First-principles data

Within r²SCAN, MgAg9In2 [P4/mmm] is found to have an electrons per atom (filled shells, Ag 4d) of 9.8, a band centre from the Fermi level (filled shells, Ag 4d) of -5.11 eV, an electrons per atom (filled shells, In 5s) of 1.4, a band centre from the Fermi level (filled shells, In 5s) of -5.93 eV, an electrons per atom (filled shells, In 5p) of 2.6 and a band centre from the Fermi level (filled shells, In 5p) of -3.32 eV.